Computed values

crystal  symmetry  theory  result
Cd4S3Te  #115  vdW-DF2  volume of the unit cell 244.8 Å³; number of formula units Z 1; volume per atom 30.59 Å³
Pb5C3Ge2  #160  PET-OMat-S (machine-learned potential)  volume of the unit cell (hexagonal axes, 30 atoms) 724.0 Å³
BaLa2Co  #166  r2SCAN  volume of the unit cell (hexagonal axes) 451.6 Å³; number of formula units Z 3; volume per atom 37.63 Å³
Hg3STe2  #36  PBEsol  volume of the unit cell 747.2 Å³; number of atoms in the cell 24
MgCdSe2  #8  MACE-MPA-0 (machine-learned potential)  volume of the unit cell 457.8 Å³; number of formula units Z 4
Tl2PdI2Cl2  #25  r2SCAN+rVV10  volume of the unit cell 240.7 Å³; number of formula units Z 1
InB4N5  #8  r2SCAN  volume of the unit cell (20 atoms) 147.9 Å³; volume per atom 7.395 Å³
InPS  #12  r2SCAN+D3(BJ)  volume of the unit cell (12 atoms) 299.1 Å³
La2AgPtGa4Al8  #139  PBEsol  volume of the unit cell 604.7 Å³; number of atoms in the cell 32
Ni3Cu3InBi  #6  LDA  volume of the unit cell 106.9 Å³; number of atoms in the cell 8
Al3PBiSb  #156  PBE0  volume of the unit cell (Z = 2) 322.4 Å³; volume per atom 26.87 Å³
Sc2AlN3  #164  rSCAN  volume of the unit cell (6 atoms) 62.02 Å³; volume per atom 10.34 Å³
Na2Zn2SiS5  P21  r2SCAN  volume of the unit cell (Z = 2) 434.8 Å³
AuCuZn2  #59  vdW-DF2  volume of the unit cell (Z = 2) 132.9 Å³
CSi11  #156  PBEsol  volume of the unit cell (Z = 1) 221.1 Å³; volume per atom 18.43 Å³
In5AlN6  #146  GFN1-xTB (tight binding)  volume of the unit cell (hexagonal axes, 36 atoms) 594.0 Å³
Cu3Au-type Pt3Zn  -  PBEsol  volume of the unit cell 58.06 Å³; number of formula units Z 1
BaBi2  Cmcm  r2SCAN+rVV10  volume of the unit cell 440.6 Å³; number of formula units Z 4
RhMn  Pm-3m  PBEsol  volume of the unit cell (2 atoms) 26.92 Å³; volume per atom 13.46 Å³
Au3Cu  P4/mmm  r2SCAN  volume of the unit cell 64.19 Å³; number of formula units Z 1; volume per atom 16.05 Å³
ZrRhPtAu  #47  r2SCAN  volume of the unit cell (4 atoms) 65.50 Å³
Na6S5O  P31m  BLYP  volume of the unit cell 281.4 Å³; number of atoms in the cell 12
Ta5Cr  #123  HSE06  volume of the unit cell 102.0 Å³; number of formula units Z 1; volume per atom 17.01 Å³
sodium bromide  #221  LDA  volume of the unit cell 46.20 Å³; number of atoms in the cell 2